First-principles data

r2SCAN+D3(BJ) gives MgCdSn4O6 [Pm] a shortest Mg nearest-neighbour distance of 1.937 Å and a first-shell Mg bond distance (max.) of 2.031 Å.